With r2SCAN meta-GGA, we obtain for Cr2VO6 [P42/mnm, No. 136] a shear modulus of 118 GPa and a Young's modulus of 306 GPa. Calculations on AlSnIrO6 [P-31c, No. 163] with r2SCAN meta-GGA yield an electron density of states mass of 15 m_e, an effective density of conduction states at 300 K of 1.5e+21 per cm³, a distance to the next conduction band of its spin of 0.00 eV, a hole mass of 2.7 m_e, a hole density of states mass of 9.1 m_e and an effective density of valence states at 300 K of 6.9e+20 per cm³. With mBEEF, we obtain for Ti2PdPt [C2/m, No. 12] (remark: doubtful: it includes the strain energy of another functional's geometry) a formation energy of -0.9 eV/atom. Calculations on a random substitutional alloy of Mg0.767Cd0.233CN2 [R-3m, No. 166] with HSE06 hybrid DFT yield a calculated band gap with spin-orbit coupling of 4.46 eV. Calculations on Sr2LaPd9 [P63/mmc, No. 194] with r2SCAN meta-GGA yield a plasma frequency of 2.61 eV, a rms Fermi velocity of 3.02 ×10⁵ m/s, a resistivity times mean free path of 23.4 ×10⁻¹⁶ Ω m², a lowest plasma frequency of 2.50 eV, a highest plasma frequency of 2.67 eV and a resistivity times mean free path along best axis of 23.1 ×10⁻¹⁶ Ω m². Calculations on As2SeS2 [R-3m, No. 166] with r2SCAN+rVV10 (remark: has imaginary modes; without LO-TO splitting) yield a highest zone-center phonon frequency of 327 cm-1. With r2SCAN+rVV10, we obtain for MnZrSe4 [P2/m] a plasma frequency of 0.32 eV, a rms Fermi velocity of 1.73 ×10⁵ m/s, a resistivity times mean free path of 973 ×10⁻¹⁶ Ω m², a lowest plasma frequency of 0.16 eV, a highest plasma frequency of 0.41 eV and a resistivity times mean free path along best axis of 615 ×10⁻¹⁶ Ω m². With r2SCAN+rVV10, we obtain for C19H15FeNO3 [P-1, No. 2] an energy above hull of 317 meV/atom, a cohesive energy of 5.15 eV/atom and a density of 1.65 g/cm³. With r2SCAN meta-GGA, we obtain for LaNi2Zn9 [I41/amd, No. 141] a states at the Fermi level of 0.58 per eV per atom. With r2SCAN meta-GGA, we obtain for VPd4Pt3 [Immm] a net magnetic moment of 0.0 μB/atom. Calculations on a small electron polaron in HfGe2O6 [C2/c, No. 15] with r2SCAN meta-GGA yield a trapping energy of 0.24 eV, a level below conduction band of 2.45 eV, a distortion energy of 2.21 eV and a hopping barrier of 0.24 eV. Calculations on P63/mmc Ti(0001) on a F-43m ZnSe(111)B substrate, coincidence cell 4 with r2SCAN+rVV10 yield a shortest distance across of 2.52 Å and an interface dipole of -0.748 eV. With r2SCAN meta-GGA, we obtain for chalcopyrite AgAlTe2 a band edge's slope at 300 K (conduction edge at a fixed lattice) of -0.22 meV/K, a band edge's zero point shift (conduction edge at a fixed lattice) of -23 meV and a band edge's shift at 300 K (conduction edge at a fixed lattice) of -77 meV. With G0W0@r2SCAN, we obtain for Ba2MgO3 [Immm, No. 71] a calculated excess of the least direct gap over the band gap by G0W0, before the exciton of 0.22 eV. Calculations on LaAu5Zn [I-4m2, No. 119] with r2SCAN meta-GGA yield a mean Bader basin volume (La) of 20.2 Å³, a mean Bader basin volume (Au) of 20.8 Å³ and a mean Bader basin volume (Zn) of 12.8 Å³. Calculations on CS2 [P42/mnm] with HSE06+BSE yield a binding energy of the lowest direct exciton of 2.844 eV and an energy of the lowest bright exciton of 3.380 eV. Calculations on F on S's site in In2S3 [R-3c] (in the growth that favours it most) with r2SCAN with HSE06 band edges yield a formation energy with Fermi level at valence band top (charge +1) of -1.07 eV and a formation energy with Fermi level at valence band top (charge 0) of 0.32 eV. Calculations on P42/mnm Ti2N(110) on a Fm-3m TiN(100) substrate with r2SCAN+rVV10 yield a work of separation of 3.42 J/m², a shortest distance across of 1.95 Å and a contact potential of 0.585 eV. Calculations on WPtCu [P4/nmm, No. 129] with HSE06 hybrid DFT yield a volume of 14 Å³/atom. Calculations on ZnSeO4 [I41/a, No. 88] with r2SCAN meta-GGA (remark: doubtful) yield a hole mass (harmonic mean over directions) of 2.433 m_e. Calculations on VBO4 [I-4, No. 82] with r2SCAN meta-GGA yield an electron Frohlich coupling of 3.50, a hole Frohlich coupling of 3.16 and a mean longitudinal polar phonon of 128 meV. With r2SCAN meta-GGA, we obtain for Nb5Ir7 [Pmm2] (+1.2% uniaxial strain along [010]) a density of states within about 0.4 eV of the Fermi level of 0.781 states/eV per atom, an energy relative to the unstrained cell of 2.361 meV/atom and a uniaxial stress, positive in tension of 4.174 GPa. With vdW-DF-cx, we obtain for SrCaN [F-43m, No. 216] a density of 3.11 g/cm³, an energy above competing phases of 34 meV/atom and a states at Fermi level of 0.13 per eV per atom. With r2SCAN meta-GGA, we obtain for Sc4Cu2Ga5 [P2/m, No. 10] a nearest neighbours (Cu–Cu) of 2.45 Å, a nearest neighbours (Cu–Ga) of 2.55 Å, a nearest neighbours (Ga–Ga) of 2.67 Å and a nearest neighbours (Sc–Cu) of 2.75 Å. With r2SCAN and HSE06, we obtain for alpha-EuB2O4 an electronic permittivity of 2.86, an ionic permittivity of 4.47, a refractive index of 1.69, a birefringence of 0.128, a reflectance below the gap of 0.066 and an electronic polarisability of 7.80 Å³ per formula unit. Calculations on NaAgGa2O4 [P-3m1] with r2SCAN meta-GGA yield a net magnetic moment of 0.0 μB/atom. Calculations on RbLi2As [Pmmn] with r2SCAN+rVV10 yield a calculated least direct gap of 1.05 eV. Calculations on YScAg4 [Cmmm, No. 65] with r2SCAN meta-GGA yield a mean Bader charge (Y) of 1.67 e, a mean Bader charge (Sc) of 1.57 e and a mean Bader charge (Ag) of -0.81 e. Calculations on p-type transport in LiY(BH4)4 [P-42m, No. 111] with r2SCAN + SOC yield a Seebeck coefficient at 600 K (doping 1e+18 per cm³) of 755 μV/K, a Seebeck coefficient at 600 K (doping 1e+19 per cm³) of 556 μV/K, a Seebeck coefficient at 600 K (doping 1e+20 per cm³) of 359 μV/K and a Seebeck coefficient at 600 K (doping 1e+21 per cm³) of 169 μV/K. Calculations on Ba2Ir2Zn [R-3m, No. 166] with DFT (PBEsol) yield a lowest optical phonon at the zone centre (negative if imaginary) of 20.80 cm⁻¹. With r2SCAN+rVV10, we obtain for ordered Na0.5Li0.5Br [I-42d, No. 122] a formation energy of -1.7 eV/atom. Calculations on MgTe [R-3m, No. 166] (absolute temperature 600 K) with r2SCAN+rVV10 yield a median speed (heat carriers along the best direction) of 1.5 km/s and a median lifetime (heat carriers along the best direction) of 12 ps.